With the study of adsorption in BEEF-vdW (on RPBE's structures), we obtain for the (010) surface of Al2GdPt (Cmcm, No. 63) a BEEF-vdW ensemble uncertainty in the O adsorption energy of 0.37 eV.